DFT results

r²SCAN run on BiPd2O4 [P-1] finished: formation energy relative to the convex hull = 0.0 meV atom⁻¹, cohesive energy = 3.98 eV/atom, density of states at the Fermi energy = 0.26 per eV per atom, bare Sommerfeld coefficient = 4.20 mJ/(mol K²), density = 8.93 g/cm3, E_form (SOC) = -0.801 eV/atom
r²SCAN run on AgIn with 3/10 of the Ag sublattice occupied by Pt and 1/10 of the In sublattice by Ga (remark: it fails the test of stability) finished: relative formation volume = -6.27 %, enthalpy of formation = -0.1880 eV/atom, energy relative to competing phases = 0.1170 eV/atom
r²SCAN run on ScRuIn3 [Pm-3m] finished: formation energy relative to the convex hull = 30 meV atom⁻¹, cohesive energy = 3.87 eV/atom, density of states at the Fermi energy = 0.29 per eV per atom, bare Sommerfeld coefficient = 3.40 mJ/(mol K²), density = 8.19 g/cm3
PET-MAD, harmonic, at constant volume, on a structure that the potential relaxed and DFT didn't run on Zn2AlO2(AsO4) [Aem2] finished: MLIP harmonic CV(298 K) = 182 J/(mol K)
a learned potential, harmonic, on a structure that the potential relaxed and DFT didn't run on NaBeP [P63/mmc] finished: upper-to-lower edge frequency ratio of the lowest phonon band gap (machine-learning potential, 1 if no gap) = 1.45, zero-point energy from a machine-learned potential = 58.3 meV atom⁻¹, S_vib (298 K, MLIP) = 66.6 J/(mol K)
r²SCAN run on Y3Au4Sn4 [Immm] finished: formation energy relative to the convex hull = 107 meV atom⁻¹, cohesive energy = 4.26 eV/atom, density of states at the Fermi energy = 0.19 per eV per atom, bare Sommerfeld coefficient = 5.0 mJ/(mol K²), density = 10.01 g/cm3, E_form (SOC) = -0.714 eV/atom
r²SCAN run on RbNaCuF6 [Ima2] finished: formation energy relative to the convex hull = 56 meV atom⁻¹, cohesive energy = 3.34 eV/atom, density of states at the Fermi energy = 0.66 per eV per atom, bare Sommerfeld coefficient = 13.95 mJ/(mol K²), density = 3.57 g/cm3
r²SCAN run on LaRhAs2 [R-3m] finished: formation energy relative to the convex hull = 91 meV atom⁻¹, cohesive energy = 4.89 eV/atom, density of states at the Fermi energy = 0.05 per eV per atom, bare Sommerfeld coefficient = 0.44 mJ/(mol K²), density = 7.87 g/cm3